At the r2SCAN+rVV10 with HSE06 band edges level, O on Se's site in Sr2Si2Se5 [P21/c] (site 4e at 0.09 0.08 0.94, in the growth that favours it most) shows a formation energy with Fermi level at valence band top (charge 0) of 0.98 eV and a formation energy with Fermi level at valence band top (charge -2) of 5.50 eV.

At the r2SCAN+rVV10 with HSE06 band edges level, H in an interstitial position (Hᵢ) in orthorhombic Ag₂CdS₂Se₂Sn [Fmm2] (growth conditions giving the lowest defect formation energy) shows a formation energy with Fermi level at valence band top (charge +1) of 0.68 eV, a formation energy with Fermi level at valence band top (charge 0) of 1.57 eV and a formation energy with Fermi level at valence band top (charge -1) of 2.74 eV.

At the r2SCAN with HSE06 band edges level, N substituting for O (N(O)) in orthorhombic BO₂SeY [Cmc2₁] (4a position (0, 0.03, 0.08), optimal growth conditions for forming this defect) shows a formation energy with Fermi level at valence band top (charge 0) of 2.27 eV and a formation energy with Fermi level at valence band top (charge -1) of 2.39 eV.

According to r2SCAN with HSE06 band edges, O vacancy in Lu3Ga5O12 [Ia-3d] (in the growth that favours it most) (remark: further charges may be stable) has a formation energy with Fermi level at valence band top (charge +2) of -4.34 eV, a formation energy with Fermi level at valence band top (charge +1) of -1.65 eV and a formation energy with Fermi level at valence band top (charge 0) of 1.26 eV.

At the r2SCAN with HSE06 band edges level, a Ca vacancy (V(Ca)) in tetragonal Ca₄GeP₄ [P4₂/nmc] (growth conditions giving the lowest defect formation energy) (remark: further charges may be stable) shows a formation energy with Fermi level at valence band top (charge +2) of 1.68 eV, a formation energy with Fermi level at valence band top (charge 0) of 2.87 eV and a formation energy with Fermi level at valence band top (charge -2) of 3.78 eV.

According to r2SCAN with HSE06 band edges, Eu substituting for Sr (Eu(Sr)) in tetragonal Mg₃N₄SiSr [I4₁/a] (growth conditions giving the lowest defect formation energy) has a formation energy with Fermi level at valence band top (charge +1) of -1.47 eV, a formation energy with Fermi level at valence band top (charge 0) of 0.00 eV, a formation energy with Fermi level at valence band top (charge -1) of 3.75 eV, a formation energy with Fermi level at valence band top (charge -2) of 7.77 eV and a formation energy with Fermi level at valence band top (charge -3) of 12.02 eV.

At the r2SCAN with HSE06 band edges level, a Zn vacancy (V(Zn)) in tetragonal BeS₄Zn₃ [I4̄2m] (2a position (0, 0, 0), optimal growth conditions for forming this defect) shows a formation energy with Fermi level at valence band top (charge +4) of 2.11 eV, a formation energy with Fermi level at valence band top (charge +2) of 1.46 eV, a formation energy with Fermi level at valence band top (charge +1) of 2.85 eV, a formation energy with Fermi level at valence band top (charge 0) of 2.94 eV, a formation energy with Fermi level at valence band top (charge -1) of 3.23 eV and a formation energy with Fermi level at valence band top (charge -2) of 4.64 eV.

At the r2SCAN+rVV10 with HSE06 band edges level, Cr substituting for Sn (Cr(Sn)) in stannite CdCu₂SnTe₄ (growth conditions giving the lowest defect formation energy) shows a formation energy with Fermi level at valence band top (charge 0) of 1.00 eV, a formation energy with Fermi level at valence band top (charge -1) of 1.55 eV and a formation energy with Fermi level at valence band top (charge -2) of 2.58 eV.

According to r2SCAN+rVV10 with HSE06 band edges, N substituting for S (N(S)) in triclinic PSSe₃Y [P1̄] (growth conditions giving the lowest defect formation energy) has a formation energy with Fermi level at valence band top (charge +1) of 1.39 eV, a formation energy with Fermi level at valence band top (charge 0) of 1.76 eV and a formation energy with Fermi level at valence band top (charge -1) of 2.70 eV.

At the r2SCAN with HSE06 band edges level, Li substituting for Mg (Li(Mg)) in orthorhombic BaMgO₂ [Cmcm] (growth conditions giving the lowest defect formation energy) (remark: further charges may be stable) shows a formation energy with Fermi level at valence band top (charge 0) of 0.77 eV and a formation energy with Fermi level at valence band top (charge -1) of 1.86 eV.

According to r2SCAN+rVV10 with HSE06 band edges, Li on Hg's site in HgCdTe2 [Pmn21] (in the growth that favours it most) has a formation energy with Fermi level at valence band top (charge +1) of 0.98 eV, a formation energy with Fermi level at valence band top (charge 0) of 0.59 eV and a formation energy with Fermi level at valence band top (charge -1) of 0.63 eV.

According to r2SCAN with HSE06 band edges, S substituting for O (S(O)) in monoclinic O₁₅Pd₅Sr₆ [C2] (2b site (0, 0.32, 0.5), in equilibrium with the compound's decomposition products) (remark: further charges may be stable) has a formation energy with Fermi level at valence band top (charge 0) of 8.54 eV.